Simulation summary

FeMn2Se4Tl (space group P2) by DFT (r2SCAN) -> net magnetic moment 5.00 μB per formula unit